DFT results

* RhPdGa (I4mm): r²SCAN electric field gradient (EFG) V_zz at rhodium nuclei 0.47 ×10²¹ V/m², asymmetry parameter η of the Rh EFG tensor 0.00, electric field gradient (EFG) V_zz at palladium nuclei -0.86 ×10²¹ V/m², asymmetry parameter η of the Pd EFG tensor 0.00, magnitude of the Pd quadrupole coupling constant 13.7 MHz, highest Pd NQR frequency 4.12 MHz
* NdCuIn (P-62m), (11-21) surface, ending in half a plane of CuIn over Nd: r²SCAN electron work function 3.62 eV
* CaF2-type NiSi2(110) with a body-centered cubic Li(110) overlayer, coincidence cell 4: r2SCAN+rVV10 interfacial work of separation 2.03 J/m2, d_min (film–substrate) 2.43 Å, contact potential V_c -1.54 eV
* CaPd5As2 (Immm): r²SCAN volume per atom 17.5 A^3/atom
* GeSSb4Te6 (P-3m1, #164): r2SCAN+rVV10 shifted to the HSE06 gap refractive index extrapolated to infinite wavelength 5.97, high-frequency dielectric constant ε_∞ 35.6, index of refraction at 589 nm 5.71, optical birefringence (λ → ∞) 0.631, birefringence Δn at 589 nm 1.760, E_onset (direct absorption, α = 1/μm) 0.61 eV
* Sr16Sc7TiW8O48 (P-1): r2SCAN+U (remark: the magnetic order is undecided) maximum magnetic moment on an individual atom 0.59 μB, saturation magnetization 0.10 T, energy advantage of parallel spin alignment over the best alternative arrangement 0.0 meV per magnetic atom
* LiTi63 (Fmm2): r²SCAN shear modulus 52 GPa, Young's modulus of elasticity 136 GPa
* Pb3S2Se2Sn (Cmmm, #65): GGA-PBEsol enthalpy of formation -0.52 eV per atom
* rhombohedral RbLuSe2(11-20) with a cubic perovskite KTaO3(110) overlayer: r2SCAN+rVV10 interfacial work of separation 0.58 J/m2, d_min (film–substrate) 2.14 Å, interfacial dipole -0.35 eV
* KNaNbOF5 (Pna21): r²SCAN magnitude of the Na quadrupole coupling constant 1.52 MHz, highest Na NQR frequency 0.803 MHz, electric field gradient (EFG) V_zz at niobium nuclei -11.6 ×10²¹ V/m², asymmetry parameter η of the Nb EFG tensor 0.13, magnitude of the Nb quadrupole coupling constant 89.4 MHz, highest Nb NQR frequency 14.9 MHz
* As2GaIn3N2 (Cm, #8), under biaxial strain of +0.5% in the (010) plane: GAM (remark: without LO-TO splitting) highest optical phonon frequency at Γ 459 cm^-1
* V2WGe6 (C222): r²SCAN C11 285 GPa, C12 60.9 GPa, C13 75.1 GPa, C22 298 GPa, C23 73.1 GPa, C33 362 GPa
* CdFO2Sb (P21/m, #11), under biaxial strain of -0.5% in the (100) plane: HSE06+D3(BJ) computed smallest direct gap 3.280 eV, strain energy E_s 0.360 meV per atom, direction-averaged in-plane stress σ_ip (positive for tension) -0.762 GPa
* Co3PdN (Pm-3m): r²SCAN net magnetization 1.13 μB/atom
* Sb2Sc6SeTe3 (C2/m, #12): r²SCAN distance between the nearest scandium and selenium atoms 2.68 Å, distance between the nearest scandium and antimony atoms 2.87 Å, distance between the nearest scandium and tellurium atoms 2.93 Å
* BaCuSeTe2Y (Cmcm, #63): r2SCAN+rVV10 heat capacity per unit mass at constant volume and 298 K 0.233 J/(g K)